According to DFT-r2SCAN, La4AgTe3 (Pm-3m) has a unit cell volume of 270.3 Å³ and a number of atoms in the cell of 8.